DFT results

When Sr2AlRhO6 [Fm-3m] is calculated with DFT-r2SCAN, the enthalpy of formation is -2.44 eV/atom. We ran MACE-MPA-0 (machine-learned potential) on MoRuNiAl [P4mm] and found that its enthalpy of formation is -0.31 eV/atom. We ran r2SCAN+rVV10 on La3TiSb5 [P63/mcm] and found that its enthalpy of formation is -1.19 eV/atom. We ran r2SCAN+rVV10 on InGa2AsP2 [Cm] and found that its enthalpy of formation is -0.43 eV/atom. When InScO3 [R3c] is calculated with DFT-PBE, the enthalpy of formation is -2.48 eV/atom. When tetragonal IrOs2Sc2W3 [P4/mmm] is calculated with DFT-r2SCAN, the enthalpy of formation is -0.37 eV/atom. We ran DFT-r2SCAN on tetragonal GeHg3Sr [P4/nmm] and found that its enthalpy of formation is -0.30 eV/atom. When hexagonal BeNaSb [P6_3/mmc] is calculated with r2SCAN+rVV10, the enthalpy of formation is -0.29 eV/atom. We ran DFT-HSE06 on delafossite CuRhO2 [R-3m] and found that its enthalpy of formation is -0.82 eV/atom. We ran DFT-PBE on Cs2AuAs [Cmcm] and found that its enthalpy of formation is -0.50 eV/atom. When tetragonal CrH3Ta [P4/nmm] is calculated with DFT-r2SCAN, the enthalpy of formation is -0.05 eV/atom. When tetragonal Ga2GdIr2 [P4/nmm] is calculated with DFT-r2SCAN, the enthalpy of formation is -0.79 eV/atom. When rhombohedral ordered AlSe0.5S0.5 [R3m] is calculated with MACE-MPA-0+D3(BJ) (machine-learned potential), the enthalpy of formation is -0.77 eV/atom. We ran rev-vdW-DF2 on monoclinic Ta2Te3 [C2/m] and found that its enthalpy of formation is -0.33 eV/atom. We ran DFT-r2SCAN on orthorhombic NiSbTh [Pnma] and found that its enthalpy of formation is -0.85 eV/atom. We ran DFT-PBEsol on monoclinic ordered Ba0.5Sr0.5Mg2Sb2 [C2/m] and found that its enthalpy of formation is -0.77 eV/atom.